Ca₂Ni₇AlP₃ in I4̄m2, No. 119 by r²SCAN => ΔE_hull 12 meV/atom, cohesive energy E_c 4.64 eV per atom, total DOS at the Fermi energy 0.48 per eV per atom, Sommerfeld parameter γ from the bare DOS at E_F 14.8 mJ/(mol K²), ρ_calc 5.70 g/cm³
La6IrIn2 in P-62m by r²SCAN => ΔE_hull 50 meV/atom, cohesive energy E_c 4.48 eV per atom, total DOS at the Fermi energy 1.09 per eV per atom, Sommerfeld parameter γ from the bare DOS at E_F 23.13 mJ/(mol K²), ρ_calc 7.21 g/cm³, formation energy with SOC -0.534 eV per atom
CaHfTiPt₂ in I4̄m2, No. 119 by r²SCAN => ΔE_hull 75 meV/atom, cohesive energy E_c 5.80 eV per atom, total DOS at the Fermi energy 0.46 per eV per atom, Sommerfeld parameter γ from the bare DOS at E_F 5.45 mJ/(mol K²), ρ_calc 10.18 g/cm³, formation energy with SOC -0.904 eV per atom
LaRuSn in C2/m, No. 12 by r²SCAN => ΔE_hull 0.0 meV/atom, cohesive energy E_c 5.12 eV per atom, total DOS at the Fermi energy 0.39 per eV per atom, Sommerfeld parameter γ from the bare DOS at E_F 2.76 mJ/(mol K²), ρ_calc 8.22 g/cm³, formation energy with SOC -0.626 eV per atom